DFT results

yttrium zinc telluride Y3ZnTe2 (space group #71) by r2SCAN+rVV10 -> number of 5p electrons per tellurium atom in filled states 4.5, occupied Te 5p band center relative to the Fermi level -3.85 eV
thallium gold oxide TlAu3O6 (space group #12), 2D form, number of layers: 2 by SevenNet-0+D3(BJ) (machine-learned potential) -> cleaving energy 0.58 J m-2
MgZnSe2 (space group Pmn21), (010) surface, ending in MgSe over MgSe, from the bulk band edges by HSE06 hybrid DFT -> surface electron affinity 3.50 eV
Ti-Mn-Co compound Ti5MnCo4 (space group #123) by r2SCAN meta-GGA -> shear modulus G 89.9 GPa, Young's modulus (Y) 229 GPa, ν 0.27, density 6.66 g/cc, bulk modulus 166 GPa, universal elastic anisotropy (AU) 0.08
barium lanthanum tantalum oxide Ba2LaTaO6 (space group #12), biaxial ε∥ = -2%, (001) plane by G0W0+BSE (remark: doubtful) -> lowest direct exciton binding energy 0.629 eV, refractive index at λ = 589 nm from the Bethe–Salpeter equation 2.154
Ba2IrSbN (space group P4/mmm) by r2SCAN+rVV10 -> bulk elastic modulus 67 GPa
Bi2O5S (space group #1) by r2SCAN shifted to the HSE06 gap -> long-wavelength refractive index 2.22, optical permittivity ε_opt 4.93, n(589 nm) 2.30, Δn (long-wavelength limit) 0.115, Δn(589 nm) 0.150, constringence 21
niobium iridium gallium antimonide Nb2Ir2GaSb (space group #122), self-trapped hole (STH) by r2SCAN meta-GGA (remark: no self-trapped carrier was found) -> self-trapping energy 0.00 eV
ScRu2Ga2 (space group P4/mbm) by r2SCAN meta-GGA -> mean imaginary part of the interband dielectric function from 800 to 2500 nm 35
Hf-Nb-Pd compound Hf3NbPd8 (space group #71) by DFT (PBEsol) -> bulk elastic modulus 188 GPa
Ba-Eu compound Ba5Eu (space group #65) by r2SCAN meta-GGA -> electric field gradient (EFG) Vzz at europium nuclei 2.41 ×10²¹ V/m², (Vxx − Vyy)/Vzz at the Eu site 0.31, magnitude of the Eu quadrupole coupling constant 52.7 MHz, highest Eu NQR frequency 15.5 MHz
rubidium copper palladium sulfide Rb6Cu4Pd5S12 (space group #12) by r2SCAN+rVV10 -> density 4.38 g/cc, energy relative to competing phases 45 meV atom⁻¹, E_coh per atom 3.74 eV/atom